DFT results

crystal  space group  theory  remark  mixing enthalpy with respect to Pm-3n Nb3Si and Pm-3n Ta3Si [meV/atom]
ordered Ta2.5Nb0.5Si  P-4m2  r²SCAN  doubtful: the cell and its end members may not have kept one structure  0.005